Calculated properties

cubic SrAlBr6 (Fm-3m) was studied in PBEsol, where its volume of the conventional unit cell equals 1295 Å³, its number of formula units Z equals 4 and its volume per atom equals 40.47 Å³.
monoclinic Hf2SSe3 (Pm) was studied in MACE-MPA-0+D3(BJ) (machine-learned potential), where its volume of the conventional unit cell equals 139.5 Å³, its number of formula units Z equals 1 and its volume per atom equals 23.25 Å³.
tetragonal La2GaTe (P4/mmm) was studied in HSE06, where its volume of the conventional unit cell (4 atoms) equals 130.4 Å³ and its volume per atom equals 32.59 Å³.
tetragonal germanium disulphide (GeS2) (P42/nmc) was studied in PET-MAD-S 1.6+D3(BJ) (machine-learned potential), where its volume of the conventional unit cell equals 134.2 Å³ and its number of atoms in the cell equals 6.